Calculated properties

Q: What does PET-MAD-S 1.6 (machine-learned potential) give for Cd2GeSiP4 [No. 82]?
A: The ΔHf is -0.23 eV/atom.

Q: What does r²SCAN shifted to the HSE06 gap give for Li2RuF6 [No. 136]?
A: The refractive index at 589 nm (E ⊥ c) is 1.63 and the refractive index at 589 nm for light polarized along c is 1.67.

Q: What does r2SCAN meta-GGA give for SmCu2Si2 [No. 139]?
A: The C11 is 226 GPa, the C12 is 54.6 GPa, the C13 is 83.4 GPa, the C33 is 211 GPa, the C44 is 96.2 GPa and the C66 is 70.3 GPa.

Q: What does r2SCAN meta-GGA give for NaIn(BF4)2 [No. 147]?
A: The theoretical band-gap energy is 5.26 eV.

Q: What does r2SCAN meta-GGA give for CoTi2Se4 [C2/m]?
A: The maximum local moment m_max is 1.84 Bohr magnetons, the μ0M is 0.00 T, the spin polarization ratio at the Fermi energy (absolute value) is 0.00 % and the E(lowest non-FM order) − E(FM) is -8 meV per magnetic atom.

Q: What does r²SCAN with HSE06 band edges give for interstitial H in Hf2RhIrAs2 [Pm] (in the growth that favours it most)?
A: The formation energy ΔEf with the Fermi level at the center of the bandgap is 1.48 eV.

Q: What does r2SCAN meta-GGA give for YSc2Au4In [No. 166]?
A: The free-carrier plasma energy without interband screening is 3.22 eV, the smallest principal value of unscreened ħω_p is 3.14 eV, the ħω of the lowest plasmon is 12.08 eV, the Q_LSP (−ε′/ε″) at 633 nm is 0.43, the solar-weighted absorptance of an optically thick sample is 39 % and the T_lum (film thickness 10 nm) is 31 %.

Task: estimate the HSE06 hybrid DFT result for Ir2CdGa [P4/mmm].
Answer: frequency of the lowest Γ-point optical mode (negative values denote imaginary frequencies) 95.97 cm^-1